First-principles data

## monoclinic Sr₃Th₂ZrP₆ (space group #12)
r2SCAN+rVV10 shifted to the HSE06 gap results
computed energy difference ΔE (absorption onset minus band gap): 0.51 eV
lowest photon energy with direct absorption coefficient α_dir ≥ 10 μm⁻¹: 1.25 eV
optical absorption coefficient for vertical transitions at a wavelength of 589 nm: 32 per μm
ideal solar cell efficiency η (thickness L = 0.5 μm, direct absorption): 10.1 %

## Li2PuPN (space group I4/mcm)
r2SCAN shifted to the HSE06 gap results
computed energy difference ΔE (absorption onset minus band gap): 0.04 eV
lowest photon energy with direct absorption coefficient α_dir ≥ 10 μm⁻¹: 1.41 eV
optical absorption coefficient for vertical transitions at a wavelength of 589 nm: 31 per μm
ideal solar cell efficiency η (thickness L = 0.5 μm, direct absorption): 23.8 %

## Zr2CoRhBi2 (space group Pm)
r2SCAN shifted to the HSE06 gap results
computed energy difference ΔE (absorption onset minus band gap): 0.70 eV
lowest photon energy with direct absorption coefficient α_dir ≥ 10 μm⁻¹: 1.95 eV
optical absorption coefficient for vertical transitions at a wavelength of 589 nm: 16 per μm
ideal solar cell efficiency η (thickness L = 0.5 μm, direct absorption): 15.4 %

## Sr2UO2N2 (space group I4/mmm)
r2SCAN shifted to the HSE06 gap with spin–orbit coupling results
computed energy difference ΔE (absorption onset minus band gap): 0.21 eV
lowest photon energy with direct absorption coefficient α_dir ≥ 10 μm⁻¹: 3.07 eV
optical absorption coefficient for vertical transitions at a wavelength of 589 nm: 1.9 per μm
ideal solar cell efficiency η (thickness L = 0.5 μm, direct absorption): 18.5 %

## tetragonal ZnInAlTe₄ (space group #82)
r2SCAN shifted to the HSE06 gap with spin–orbit coupling results
computed energy difference ΔE (absorption onset minus band gap): 0.21 eV
lowest photon energy with direct absorption coefficient α_dir ≥ 10 μm⁻¹: 2.54 eV
optical absorption coefficient for vertical transitions at a wavelength of 589 nm: 2.1 per μm
ideal solar cell efficiency η (thickness L = 0.5 μm, direct absorption): 23.3 %

## tetragonal Mg₃₀AlTiO₃₂ (space group #123)
r2SCAN+U shifted to the HSE06 gap results
computed energy difference ΔE (absorption onset minus band gap): 3.18 eV
lowest photon energy with direct absorption coefficient α_dir ≥ 10 μm⁻¹: 6.34 eV
optical absorption coefficient for vertical transitions at a wavelength of 589 nm: 0.023 per μm
ideal solar cell efficiency η (thickness L = 0.5 μm, direct absorption): 0.3 %

## trigonal BaCaOsO₆ (space group #149)
r2SCAN shifted to the HSE06 gap results
computed energy difference ΔE (absorption onset minus band gap): 0.24 eV
lowest photon energy with direct absorption coefficient α_dir ≥ 10 μm⁻¹: 2.97 eV
optical absorption coefficient for vertical transitions at a wavelength of 589 nm: 0.00 per μm
ideal solar cell efficiency η (thickness L = 0.5 μm, direct absorption): 7.9 %

## monoclinic CuPuBr₆ (space group #12)
r2SCAN+rVV10 shifted to the HSE06 gap results
computed energy difference ΔE (absorption onset minus band gap): 0.32 eV
lowest photon energy with direct absorption coefficient α_dir ≥ 10 μm⁻¹: 2.19 eV
optical absorption coefficient for vertical transitions at a wavelength of 589 nm: 1.2 per μm
ideal solar cell efficiency η (thickness L = 0.5 μm, direct absorption): 19.1 %